Calculated properties

Task: estimate the r2SCAN result for CsLiPdF6 (space group P312).
Answer: mean Bader basin volume (Cs) 36.5 Å³, mean Bader basin volume (Li) 3.0 Å³, mean Bader basin volume (Pd) 10.4 Å³ and mean Bader basin volume (F) 15.7 Å³

Task: estimate the r2SCAN result for Sc4Rh3 (space group R-3m).
Answer: mean Bader basin volume (Sc) 11.6 Å³ and mean Bader basin volume (Rh) 27.9 Å³

Task: estimate the r2SCAN+rVV10 result for CH8N4O4S (space group P-1).
Answer: mean Bader basin volume (C) 4.3 Å³, mean Bader basin volume (H) 2.3 Å³, mean Bader basin volume (O) 16.8 Å³, mean Bader basin volume (N) 14.6 Å³ and mean Bader basin volume (S) 3.6 Å³

Q: What does r2SCAN+rVV10 give for BaSrCa2S4 (space group Imma)?
A: The mean Bader basin volume (Ba) is 25.6 Å³, the mean Bader basin volume (Sr) is 19.1 Å³, the mean Bader basin volume (Ca) is 13.8 Å³ and the mean Bader basin volume (S) is 34.5 Å³.

Task: estimate the r2SCAN result for CaMgS2 (space group Cmcm).
Answer: mean Bader basin volume (Ca) 12.9 Å³, mean Bader basin volume (Mg) 6.4 Å³ and mean Bader basin volume (S) 34.9 Å³

Q: What does r2SCAN give for Pd8Bi2Te (space group C2/m)?
A: The mean Bader basin volume (Pd) is 17.0 Å³, the mean Bader basin volume (Bi) is 20.2 Å³ and the mean Bader basin volume (Te) is 18.7 Å³.

Q: What does r2SCAN+rVV10 give for Fr2AgCmBr6 (space group Fm-3m)?
A: The mean Bader basin volume (Fr) is 44.7 Å³, the mean Bader basin volume (Ag) is 19.2 Å³, the mean Bader basin volume (Cm) is 19.7 Å³ and the mean Bader basin volume (Br) is 38.6 Å³.

Q: What does r2SCAN+rVV10 give for Rb4Ac3NpTe8 (space group R-3m)?
A: The mean Bader basin volume (Rb) is 30.5 Å³, the mean Bader basin volume (Ac) is 27.7 Å³, the mean Bader basin volume (Np) is 25.0 Å³ and the mean Bader basin volume (Te) is 55.1 Å³.